Simulation summary

Compound & Symmetry & Case & Method & Remark & Result \\
\hline
Sc3Ni4Sn2Si2 & #71 & - & r2SCAN & - & reflection dip wavelength λ_dip 650 nm; reflectivity at the dip wavelength 48 % \\
Ba3Sr3As4P2 & P-62m & - & HSE06 & - & calculated minimum direct band gap 1.17 eV; calculated E_gap with SO coupling 0.66 eV \\
Ga2(TeO3)3·3H2O & #161 & - & r2SCAN & - & avg. Bader charge (Ga) 2.06 e; avg. Bader charge (H) 0.64 e; avg. Bader charge (Te) 2.37 e; avg. Bader charge (O) -1.26 e \\
CsCe2S6 & #38 & - & r²SCAN+rVV10 & - & plasma frequency ωp 0.62 eV; r.m.s. Fermi speed 0.89 ×10⁵ m/s; ρ·λ 120 ×10⁻¹⁶ Ω m²; minimum plasma frequency 0.02 eV; highest plasma frequency ωp in any direction 1.07 eV; ρλ product along the best axis 40.1 ×10⁻¹⁶ Ω m² \\
Pb(111) on top of X2 oxyorthosilicate-structured Y2SiO5(001) & - & - & r²SCAN+rVV10 with HSE06 band edges & - & n-type barrier height 2.88 eV \\
BaCo2Cl6 & #15 & - & r²SCAN+U+rVV10 & - & formation energy per atom -1.6 eV atom⁻¹ \\
a-Si0.89B0.11O0.564N0.921 & - & - & r²SCAN+rVV10 & a learned potential made the glass & cv (harmonic, 100 K) 0.184 J g⁻¹ K⁻¹; cv (harmonic, 150 K) 0.337 J g⁻¹ K⁻¹; cv (harmonic, 200 K) 0.478 J g⁻¹ K⁻¹; cv (harmonic, 250 K) 0.603 J g⁻¹ K⁻¹; cv (harmonic, 300 K) 0.709 J g⁻¹ K⁻¹; cv (harmonic, 400 K) 0.872 J g⁻¹ K⁻¹ \\
KMn2O4 & P-1 & - & r²SCAN+U & - & second-order elastic constant C24 -2.7 GPa; second-order elastic constant C25 -1.2 GPa; second-order elastic constant C26 6.8 GPa; second-order elastic constant C34 -0.2 GPa; second-order elastic constant C35 1.4 GPa; second-order elastic constant C36 4.6 GPa \\
Ag2SnS2Te & Cmc21 & +1.5% uniaxial strain along [100] & SCAN0 & - & calculated VBM–CBM gap 2.0 eV \\
ScAuZn4 & P6/mmm & - & r2SCAN & - & reflection dip wavelength λ_dip 520 nm; reflectivity at the dip wavelength 51 % \\
Sr2CmO4 & #55 & - & r2SCAN & - & energy above the convex hull 0.0 meV atom⁻¹; cohesive energy 5.73 eV atom⁻¹; D_calc 7.16 g/cm³; total magnetization 0.00 μB per formula unit; formation energy with SOC -3.081 eV atom⁻¹ \\
Zr4In3 & P6/mmm & - & r2SCAN & - & density of electronic states at εF 0.35 per eV per atom \\
rock-salt magnesium sulfide & #225 & vanadium on the Mg site, in the growth that favours it most & r²SCAN with HSE06 band edges & - & defect formation energy at the valence band maximum (q = +3) -1.39 eV; defect formation energy at the valence band maximum (q = +2) -1.58 eV; defect formation energy at the valence band maximum (q = +1) -1.16 eV; defect formation energy at the valence band maximum (q = 0) 0.29 eV; defect formation energy at the valence band maximum (q = -1) 4.74 eV \\
Sc2V2O7 & P-1 & - & r²SCAN+U and HSE06 & - & static dielectric constant 21 \\
ZrPt2 & Pnma & - & r2SCAN & - & ρλ figure of merit along the worst transport axis 43.5 ×10⁻¹⁶ Ω m² \\
Sc2Ir3ZnSi4 & #115 & - & r2SCAN & - & elastic shear modulus 40.2 GPa; elastic modulus (E) 112 GPa; Poisson coefficient 0.39; D_calc 8.87 g/cm³; bulk modulus 164 GPa; universal elastic anisotropy index 0.47 \\